Simulation summary

Q: What does PBEsol+DMFT give for tetragonal Sr2Ni4Si3 [I-4m2, No. 119]?
A: The Sommerfeld constant is 27.441 mJ/(mol K²).

Q: What does PBEsol+DMFT give for ReCoIn [I4mm] (on the lattice of MnCoIn)?
A: The Sommerfeld constant is 10.599 mJ/(mol K²).

Task: estimate the PBEsol+DMFT result for rhombohedral Ni3Cu (11-20) [R-3m, No. 166] (4.9 Å thick film).
Answer: Sommerfeld constant 126.76 mJ/(mol K²)

Q: What does PBEsol+DMFT give for orthorhombic FeCo2NiB2 [Fmm2, No. 42]?
A: The Sommerfeld constant is 77.28 mJ/(mol K²).

Q: What does PBEsol+DMFT give for orthorhombic Fe2CoNiB4 [Amm2, No. 38] (under biaxial strain of +0.5% in the (010) plane)?
A: The Sommerfeld constant is 28.264 mJ/(mol K²).

Q: What does PBEsol+DMFT give for orthorhombic CuSiS3 [Pmma, No. 51]?
A: The Sommerfeld constant is 4.270 mJ/(mol K²).

Task: estimate the PBEsol+DMFT result for tetragonal La2TiZnTa2O2 [P-4m2, No. 115].
Answer: Sommerfeld constant 26.248 mJ/(mol K²)

Task: estimate the PBEsol+DMFT result for cubic Co3InC [Pm-3m, No. 221].
Answer: Sommerfeld constant 11.340 mJ/(mol K²)